Calculated properties

r2SCAN+rVV10 predicts that Cu7Te6 (P-3m1, No. 164) has a net magnetization of 0.0 μB per atom.
optPBE-vdW gives C2Co5Ga (Immm, No. 71) (under biaxial strain of +1% in the (001) plane) a net magnetization of 0.0 μB per atom.
HSE gives As2Ca2I2MgZn (P3m1, No. 156) a net magnetization of 0.0 μB per atom.
r2SCANh predicts that Bi2Pb3Te6 (C2/m, No. 12) has a net magnetization of 0.0 μB per atom.